Computed values

When N on O's site in rutile SnO2 (P42/mnm) (in the growth that favours it most) is calculated with r2SCAN with HSE06 band edges (remark: further charges may be stable), the E_form at the VBM (q = 0) is 2.72 eV and the E_form at the VBM (q = -1) is 5.26 eV.

When an Ag monovacancy (VAg) in ordered AgTe₀.₅S₁.₅ (Cc) (4a site (0.0, 0.28, 0.46), most favorable growth conditions for the defect) is calculated with r2SCAN with HSE06 band edges (remark: further charges may be stable), the E_form at the VBM (q = +1) is 0.75 eV and the E_form at the VBM (q = -1) is 1.34 eV.

We ran r2SCAN with HSE06 band edges on interstitial O in Cu2MgO4 (I41/a) (in equilibrium with the phases into which the crystal would decompose) and found that its E_form at the VBM (q = +2) is 0.49 eV, its E_form at the VBM (q = +1) is 1.16 eV and its E_form at the VBM (q = 0) is 2.13 eV.

We ran r2SCAN with HSE06 band edges on a N substitutional on O (NO) in Zn₂YLaAs₂O₂ (P4mm) (at the defect's most favorable μ limit) and found that its E_form at the VBM (q = 0) is 1.22 eV.

We ran r2SCAN with HSE06 band edges on a N monovacancy (VN) in InMg₂SbN₄ (Pmn2₁) (4b (0.24, 0.83, 0.12), μi set by the competing phases the host would decompose into) (remark: further charges may be stable) and found that its E_form at the VBM (q = +1) is -0.45 eV and its E_form at the VBM (q = 0) is 1.77 eV.

When antisite Ge on the Zn sublattice (GeZn) in ZnCdGe₂P₄ (I4̄) (at the defect's most favorable μ limit) is calculated with r2SCAN with HSE06 band edges, the E_form at the VBM (q = +2) is -0.75 eV, the E_form at the VBM (q = +1) is 0.15 eV, the E_form at the VBM (q = 0) is 1.35 eV and the E_form at the VBM (q = -1) is 3.45 eV.

When an Ag monovacancy (VAg) in AgGeSbO₅ (C2/c) (at the defect's most favorable μ limit) is calculated with r2SCAN with HSE06 band edges (remark: further charges may be stable), the E_form at the VBM (q = 0) is 0.81 eV and the E_form at the VBM (q = -1) is 1.86 eV.

We ran r2SCAN with HSE06 band edges on a N substitutional on O (NO) in triclinic W₂La₂O₉ (Wyckoff 2i, x = 0.49, y = 0.15, z = 0.72, growth conditions giving the defect its lowest formation energy) (remark: further charges may be stable) and found that its E_form at the VBM (q = +3) is -2.79 eV, its E_form at the VBM (q = +2) is -1.36 eV, its E_form at the VBM (q = +1) is 0.26 eV, its E_form at the VBM (q = 0) is 2.57 eV and its E_form at the VBM (q = -1) is 4.41 eV.

We ran r2SCAN+rVV10 with HSE06 band edges on a Rb monovacancy (VRb) in RbGe₃As₃ (Pnma) (at the defect's most favorable μ limit) and found that its E_form at the VBM (q = 0) is 0.69 eV and its E_form at the VBM (q = -1) is 0.75 eV.

We ran r2SCAN with HSE06 band edges on Mg on Zn's site in Mg2ZnS3 (Cc) (in the growth that favours it most) and found that its E_form at the VBM (q = +2) is 0.77 eV and its E_form at the VBM (q = 0) is 0.01 eV.